## monoclinic HfSnS₃ (space group P2₁/m)
r²SCAN+rVV10 results
unit cell volume (10 atoms): 238.6 Å³